{"formula": "Bi3O3S", "sg": "R-3, No. 148", "xc": "r2SCAN, intrinsic part, bands filled at 300 K", "spin Hall conductivity in r2SCAN with the spin along its own flow [ħ/e S/cm]": 328, "spin Hall conductivity in r2SCAN [ħ/e S/cm]": 54}
{"formula": "Hf6C5O", "sg": "C2/m", "xc": "r2SCAN, intrinsic part, bands filled at 300 K", "spin Hall conductivity in r2SCAN with the spin along its own flow [ħ/e S/cm]": 44, "spin Hall conductivity in r2SCAN [ħ/e S/cm]": -122}